First-principles data

GeSi2 (I-4m2) by GFN1-xTB (tight binding) -> cell volume 272.8 Å³, number of atoms in the cell 12, volume per atom 22.74 Å³
indium gallium antimonide (InGa4Sb5) (Imm2) by r2SCAN+rVV10 -> cell volume 591.8 Å³, number of atoms in the cell 20